Calculated properties

Q: What does r2SCAN+rVV10 give for C14H12O2 (P-1)?
A: The formation energy from the elements is -0.1 eV/atom.

Q: What does r2SCAN give for the (0 0 1) Mg5RhPd5Pb surface (Pmmm)?
A: The electron work function is 4.0 eV.